DFT results

C22H24CuN14O6 in P-1
functional: r²SCAN+rVV10
effective mass of holes in the [101] direction: 13 m0

Ag2BeGeSe4 in I-4, Se_Ge defect
functional: r²SCAN with HSE06 band edges
remark: further charges may be stable
ε(0/1−) − Ev: 1.27 eV
Ec − ε(0/1−): 0.43 eV
ε(1−/2−) − Ev: 1.55 eV
Ec − ε(1−/2−): 0.14 eV